Crystal & Space group & Functional & Bulk modulus [GPa] \\
\hline
C12H17ClFNO & P21 & r2SCAN+rVV10 & 15 \\